DFT results

PBE run on tetragonal ZrHfC2 (P4/mmm) finished: electronic DOS g(EF) = 0.139 states/eV per atom